First-principles data

BMgPt2Rh [P4/mmm, No. 123]; DFT-r2SCAN; cell volume V: 70.55 Å³; number of atoms in the cell: 5
C15 LaPt2 [Fd-3m, No. 227]; DFT-r2SCAN; cell volume V: 477.8 Å³; number of formula units Z: 8
AuCuO2 [R-3m, No. 166]; DFT-PBE; cell volume V (hexagonal axes): 176.6 Å³; number of formula units Z: 3; volume per atom: 14.72 Å³
In4Sr3 [Immm, No. 71]; DFT-PBEsol (remark: doubtful: it relaxed to a cell whose proportions differ from the given one's by over 8%); cell volume V (14 atoms): 440.9 Å³
stannite Cu2HgSnSe4 [I-42m]; DFT-r2SCAN; cell volume V (16 atoms): 394.9 Å³
ordered W0.5Mo0.5O3 [P4/mmm, No. 123]; PET-MAD-S 1.6 (machine-learned potential); cell volume V: 109.2 Å³; number of atoms in the cell: 8
BaCeCrN4 [P2_1/m, No. 11]; DFT-r2SCAN; cell volume V (Z = 2): 231.1 Å³
AlGa3In2P6 [P-4m2, No. 115]; WC; cell volume V: 267.2 Å³; number of formula units Z: 1
PdSrTe [I4_1md, No. 109]; PBEsol0; cell volume V: 315.2 Å³; number of formula units Z: 4
AlCFe2Ni [P4/mmm, No. 123]; DFT-HSE06 (remark: doubtful); cell volume V (Z = 1): 55.49 Å³; volume per atom: 11.10 Å³
BaCuGd2O5 [Pnma, No. 62]; revPBE+D3; cell volume V: 506.9 Å³; number of formula units Z: 4
KY(TeO3)2 [Pnma]; MS2; cell volume V (40 atoms): 701.2 Å³
AlSb; DFT-r2SCAN; cell volume V (Z = 4): 235.5 Å³; volume per atom: 29.44 Å³
Sn2Zn2SSe3 [R3m]; DFT-r2SCAN; cell volume V (hexagonal axes): 688.5 Å³; number of formula units Z: 3
SrCaC2H4O6Cl2 [Cm, No. 8]; MACE-MPA-0 (machine-learned potential); cell volume V (32 atoms): 429.6 Å³; volume per atom: 13.43 Å³
Al2CuLi4Zn [Cmmm, No. 65]; DFT-PBEsol; cell volume V (Z = 2): 231.9 Å³; volume per atom: 14.50 Å³
ordered In0.5Ga0.5N [P3m1, No. 156]; PET-MAD-S 1.6 (machine-learned potential); cell volume V: 53.76 Å³; number of atoms in the cell: 4
CuNiTi [I4mm, No. 107]; DFT-PBE; cell volume V (Z = 2): 78.13 Å³
SbS2 [C2/m]; HSE06+D3(BJ); cell volume V: 259.3 Å³; number of atoms in the cell: 12; volume per atom: 21.61 Å³
HfMo4Si4Zr3 [Pm, No. 6]; DFT-PBEsol; cell volume V: 197.0 Å³; number of atoms in the cell: 12
omega-Fe; EAM (force field); cell volume V: 35.54 Å³; number of atoms in the cell: 3
CoSn-type PtTl; r2SCAN+rVV10; cell volume V: 129.1 Å³; number of atoms in the cell: 6
HfO4Si [P-3m1, No. 164]; DFT-PBE; cell volume V: 273.6 Å³; number of atoms in the cell: 12
CdS4Se2Zn5 [P3m1, No. 156]; WC; cell volume V: 252.9 Å³; number of atoms in the cell: 12